Calculated properties

r²SCAN+rVV10 and r²SCAN predicts that palladium phosphide sulfide [Pbcn, #60] has a strongest infrared line of 482 cm-1, a strongest infrared line's intensity of 116 km/mol, a total infrared intensity of 497 km/mol and a highest polar longitudinal frequency of 491 cm-1.

PBEsol+U predicts that MnSb2F12 [P-1, #2] has a strongest infrared line of 551 cm-1, a strongest infrared line's intensity of 407 km/mol, a total infrared intensity of 2808 km/mol and a highest polar longitudinal frequency of 693 cm-1.

r²SCAN+U and HSE06 predicts that TlCrO3 [Pnma] has a strongest infrared line of 422 cm-1, a strongest infrared line's intensity of 748 km/mol, a total infrared intensity of 4305 km/mol and a highest polar longitudinal frequency of 662 cm-1.

r²SCAN+U and PBEsol+U predicts that Ca2CoZrO6 [P21/c] has a strongest infrared line of 549 cm-1, a strongest infrared line's intensity of 2023 km/mol, a total infrared intensity of 13648 km/mol and a highest polar longitudinal frequency of 703 cm-1.

r²SCAN and HSE06 gives copper pyrovanadate [P-1, #2] a strongest infrared line of 696 cm-1, a strongest infrared line's intensity of 2675 km/mol, a total infrared intensity of 11358 km/mol and a highest polar longitudinal frequency of 1000 cm-1.

r2SCAN predicts that SrY4Si3O13 [P63, #173] has a strongest infrared line of 935 cm-1, a strongest infrared line's intensity of 4289 km/mol, a total infrared intensity of 15858 km/mol and a highest polar longitudinal frequency of 1017 cm-1.

r²SCAN+rVV10 and r²SCAN gives ammonium aluminum carbonate hydroxide [Pnma, #62] a strongest infrared line of 3556 cm-1, a strongest infrared line's intensity of 1271 km/mol, a total infrared intensity of 13127 km/mol and a highest polar longitudinal frequency of 3593 cm-1.

r2SCAN gives LiY(CN2)2 [Pbcn, #60] a strongest infrared line of 2086 cm-1, a strongest infrared line's intensity of 7300 km/mol, a total infrared intensity of 10845 km/mol and a highest polar longitudinal frequency of 2251 cm-1.